Computed values

rhombohedral CsIO$_{3}$ in R3m | revPBE | unit cell volume (hexagonal axes, 15 atoms): 383.6 Å³
cubic IrPdSi in F$\bar{4}$3m | PET-OMat-S (machine-learned potential) | unit cell volume: 182.2 Å³ | number of formula units Z: 4
trigonal PbSi$_{2}$C$_{3}$ in P3m1 | r2SCAN+D3(BJ) | unit cell volume: 76.58 Å³ | number of atoms in the cell: 6 | volume per atom: 12.76 Å³
trigonal Sc$_{3}$Sb$_{2}$S in P$\bar{3}$m1 | DFT (r2SCAN) | unit-cell volume: 136.1 Å³ | number of formula units Z: 1 | volume per atom: 22.68 Å³
pyrite-type PdN2 in Pa-3 | PET-MAD-S 1.6 (machine-learned potential) | conventional cell volume: 125.6 Å³ | number of formula units Z: 4
cubic Cu$_{5}$Ag in F$\bar{4}$3m | WC | volume of the conventional unit cell: 307.9 Å³ | number of atoms in the cell: 24
tetragonal CdZnO$_{2}$ in P$\bar{4}$m2 | SevenNet-0 (machine-learned potential) | unit cell volume: 58.34 Å³ | number of formula units Z: 1
C13H9CdNO4 in C2/c | r2SCAN+rVV10 | volume of the conventional unit cell: 1214 Å³ | number of atoms in the cell: 112 | volume per atom: 10.84 Å³